HfGe2F8 (space group C2/m); hybrid DFT (HSE06); computed band gap 6.18 eV
NaAgAu2Ti2O6 (space group Cmcm); hybrid DFT (HSE06); computed band gap 1.89 eV
Y2ON (space group I41/amd, #141); DFT (r2SCAN); contrast of the reflectance between polarisations at 633 nm 5 points; mean ε2 of the transitions between bands from 800 to 2500 nm 4.8; mean absorption of a small sphere in water from 700 to 1350 nm 3.4 μm² per μm³; mean absorption of a small sphere in water from 400 to 700 nm 57.9 μm² per μm³
Mo3IrPtAl3 (space group R3, #146), neutral missing iridium atom (VIr), 32-atom supercell, referenced to the pure elements; hybrid DFT (HSE06) (remark: doubtful: it includes the strain energy of another functional's geometry); formation energy 3.04 eV
ZnRuSbO6 (space group P42nm); DFT (r2SCAN); rms displacement along one axis at 298 K (Zn) 0.074 Å; rms displacement along one axis at 298 K (Ru) 0.052 Å; rms displacement along one axis at 298 K (Sb) 0.054 Å; rms displacement along one axis at 298 K (O) 0.076 Å
Ba2MgSbAs (space group Cmc21, #36), holes; r2SCAN with spin–orbit coupling (remark: The undoped crystal's own electrons and holes change the coefficient by 10 μV/K or more up to 10¹⁸ per cm³ at 900 K, and the second set's often at heavier doping and lower temperature too. Those values hang on the gap, and on giving electrons and holes the same relaxation time. r2SCAN usually makes a gap too narrow. HSE06 gives these bands a gap of 1.24 eV); highest power factor over relaxation time (with a coefficient of at least 100 microvolt per K, 300 K) 5.0 ×10¹⁰ W/(m K² s)
ScAlO3 perovskite (space group Pnma); DFT (r2SCAN); electronic permittivity 4.11; lowest optical vibration at Γ 151 cm⁻¹; highest vibration at Γ, with the longitudinal shift 813 cm⁻¹; mean frequency of the polar vibrations 284 cm⁻¹
Bi2CdS4 (space group C2/m, #12); HSE06+D3; formation energy -0.52 eV per atom